triclinic ordered Hf₀.₇₅Zr₀.₂₅O₂ (space group P1), Zr(3d5/2) photoemission peak
functional: HSE
binding energy from the valence band top: 178.15 eV

corundum-type Mg₄Nb₂O₉, Nb(3d) photoemission peak, reference: niobium, in space group 229
functional: r²SCAN
binding energy from the valence band top: 204.70 eV
binding energy shift: 2.40 eV
initial state part of the shift: 0.31 eV
screening part of the shift: 2.09 eV